Simulation summary

compound; space group; method; remark; result
monoclinic CrPSe₃S; C2/m; r²SCAN+rVV10; -; "single-crystal elastic constant C11 110 GPa; single-crystal elastic constant C12 32.5 GPa; single-crystal elastic constant C13 13.5 GPa; single-crystal elastic constant C22 73.6 GPa; single-crystal elastic constant C23 11.3 GPa; single-crystal elastic constant C33 25.9 GPa"
monoclinic Cs₂Sc₂PaSe₆; C2/m; r²SCAN+rVV10; -; single-crystal elastic constant C46 6.6 GPa
orthorhombic Ca₂Ni₂Ag; Immm; r2SCAN; -; "single-crystal elastic constant C11 120 GPa; single-crystal elastic constant C12 75.6 GPa; single-crystal elastic constant C13 35.8 GPa; single-crystal elastic constant C22 92.9 GPa; single-crystal elastic constant C23 44.1 GPa; single-crystal elastic constant C33 94.9 GPa"
SrAu3In4; P4/mmm; r2SCAN; -; "single-crystal elastic constant C11 99.1 GPa; single-crystal elastic constant C12 44.8 GPa; single-crystal elastic constant C13 60.9 GPa; single-crystal elastic constant C33 101 GPa; single-crystal elastic constant C44 24.6 GPa; single-crystal elastic constant C66 21.0 GPa"
Ga6(BO3)5F3; P63/m; r2SCAN; -; "single-crystal elastic constant C11 268 GPa; single-crystal elastic constant C12 103 GPa; single-crystal elastic constant C13 79.0 GPa; single-crystal elastic constant C33 309 GPa; single-crystal elastic constant C44 65.7 GPa"
orthorhombic Sr₃In₄Ge₄; Immm; r2SCAN; elastically unstable; "single-crystal elastic constant C11 71.1 GPa; single-crystal elastic constant C12 42.7 GPa; single-crystal elastic constant C13 27.7 GPa; single-crystal elastic constant C22 58.7 GPa; single-crystal elastic constant C23 34.2 GPa; single-crystal elastic constant C33 70.1 GPa"
orthorhombic La₃Al₂; Immm; r2SCAN; -; "single-crystal elastic constant C11 92.1 GPa; single-crystal elastic constant C12 30.6 GPa; single-crystal elastic constant C13 29.5 GPa; single-crystal elastic constant C22 109 GPa; single-crystal elastic constant C23 31.5 GPa; single-crystal elastic constant C33 54.5 GPa"
CuCdAlS3; Cm; r2SCAN; -; "single-crystal elastic constant C11 125 GPa; single-crystal elastic constant C12 45.7 GPa; single-crystal elastic constant C13 58.4 GPa; single-crystal elastic constant C22 122 GPa; single-crystal elastic constant C23 57.9 GPa; single-crystal elastic constant C33 114 GPa"